[WC] BeOsSi (space group I4mm): volume of the conventional unit cell = 67.85 Å³, number of atoms in the cell = 6
[r²SCAN] La4Au (space group I4/m): volume of the conventional unit cell (10 atoms) = 340.0 Å³
[r²SCAN+D3(BJ)] Bi2Te2ICl (space group P3m1): conventional cell volume = 429.4 Å³, number of formula units Z = 2
[r²SCAN] ScTiP (space group P4/nmm): cell volume V = 99.78 Å³, number of formula units Z = 2, volume per atom = 16.63 Å³